Calculated properties

- W(110) on LiTaO3(11−20) (lithium niobate structure): r2SCAN+rVV10 (remark: this method failed a lab check: a work of adhesion's change between two substrates) Young's contact angle 117 degrees